We ran r2SCAN+rVV10 on Pd3Sn(110) [Pm-3m] on AlAs(110) [F-43m] (remark: this method failed a lab check: work of separation) and found that its work of separation is 2.05 J/m².
We ran r2SCAN+rVV10 on the interface between Rh(001) and AlN(10−10) (remark: this method failed its lab check) and found that its work of separation is 3.09 J/m², its work of adhesion (at most twice the metal's surface energy) is 3.09 J/m² and its contact angle is 90 degrees.